Computed values

| Crystal | Space group | Functional | Volume of the conventional unit cell (hexagonal axes, 12 atoms) [Å³] | Volume per atom [Å³] |
|---|---|---|---|---|
| rhombohedral CuBiSeTe | R3m, No. 160 | GGA-PBEsol | 360.0 | 30.00 |